DFT results

According to derived from AMSET without the carriers' screening of phonons (r2SCAN's bands fitted to HSE06's, with spin-orbit coupling), and from the phonons' Boltzmann equation (r2SCAN), orthorhombic GaCdSbS [No. 31] (temperature: 300) has a dimensionless figure of merit at 900 K, optimised over electron concentration, with the phonon thermal conductivity scaled from 300 K of 0.23.